* Ba$_{3}$ZrTi$_{2}$O$_{9}$ in Cmmm: MACE-MPA-0 (machine-learned potential) unit cell volume 416.1 Å³, number of atoms in the cell 30
* KBr in Pm-3m: PBEsol cell volume (Z = 1) 60.28 Å³, volume per atom 30.14 Å³